First-principles data

Calculations on hcp In with HSE03 yield a conventional cell volume (2 atoms) of 54.08 Å³.